DFT results

Ti2Rh5Al in Pbam
functional: r2SCAN
total spin moment: 0.00 μB per formula unit

hexagonal C$_{18}$Hf$_{36}$Si$_{17}$Zr in #187
functional: r2SCAN
magnetic moment: 0.00 μB per formula unit

monoclinic Bi$_{2}$O$_{11}$Te$_{4}$ in #14
functional: r²SCAN+rVV10
magnetic moment per formula unit: 0.00 μB

triclinic CrO$_{6}$SrTi in #2
functional: r2SCAN
net magnetic moment: 0.00 μB per formula unit

BaCr2SnS5 in P21/c
functional: r2SCAN
net magnetic moment: 0.00 μB per formula unit

tetragonal Si$_{2}$TiV$_{4}$W in #115
functional: r2SCAN
total spin moment per formula unit: 0.00 μB

orthorhombic CoFMg$_{2}$O$_{3}$ in #62
functional: PBE+U
magnetic moment: 0.00 μB/formula unit

MnRh6In5 in Cmmm
functional: r2SCAN
total spin moment: 4.75 μB/formula unit

orthorhombic AgCo$_{2}$NiRu$_{2}$ in #38
functional: BEEF-vdW
remark: another spin order may be lower
total magnetic moment: 2.96 μB per formula unit

orthorhombic CoHf$_{4}$Ru$_{3}$ in #47
functional: PBEsol
magnetic moment: 0.64 μB/formula unit

hexagonal LaN$_{2}$Sr$_{2}$ in #194
functional: r²SCAN+rVV10
magnetic moment: 0.00 μB per formula unit

LaYCr2O6 in P4/mmm
functional: LDA
remark: not the ground state
total magnetic moment: 5.99 μB per formula unit

tetragonal Fe$_{2}$RhTa in #123
functional: r2SCAN
net moment: 0.00 μB/formula unit

tetragonal Fe$_{31}$Pd$_{32}$Si in #139
functional: r2SCAN
magnetic moment: 108.83 μB per formula unit

tetragonal PuSb (plutonium monoantimonide) in #123
functional: HSE06
remark: other calculations of this phase find no net moment
net magnetic moment: 5.52 μB per formula unit

hexagonal BIr$_{4}$Rh$_{5}$ in #187
functional: r2SCAN
total spin moment: 0.00 μB per formula unit

rhombohedral BiO$_{6}$ScTi$_{2}$ in #146
functional: PBEsol
remark: another spin order may be lower
total spin moment: 1.89 μB per formula unit

tetragonal CrFePd$_{2}$Pt$_{4}$ in #123
functional: PBEsol
remark: another spin order may be lower
net moment: 7.13 μB/formula unit

tetragonal Fe$_{5}$Pb in #123
functional: LDA (VWN)
remark: another spin order may be lower
magnetic moment per formula unit: 12.68 μB

Li2CrCl4 in C2/m
functional: HSE06
net moment per formula unit: 0.00 μB

orthorhombic Mn$_{3}$Ni$_{2}$ in #71
functional: OFR2
remark: doubtful; another spin order may be lower
net magnetic moment: 0.75 μB/formula unit

trigonal FeGeO$_{6}$Sb in #163
functional: HSE06
total magnetic moment: 0.00 μB/formula unit

monoclinic Br$_{8}$CuK$_{3}$Na$_{3}$ in #12
functional: r²SCAN+rVV10
magnetic moment per formula unit: 0.00 μB

orthorhombic Bi$_{5}$O$_{12}$Y$_{3}$ in #42
functional: r2SCAN
M$_{tot}$ per f.u.: 0.00 μ_B